Calculated properties

r²SCAN predicts that monoclinic Nb3CrMn8 in Cm, #8 has a unit cell volume (Z = 2) of 349.4 Å³ and a volume per atom of 14.56 Å³.
r²SCAN gives monoclinic YMnFeO4 in P2/m, #10 a unit cell volume (14 atoms) of 177.2 Å³ and a volume per atom of 12.66 Å³.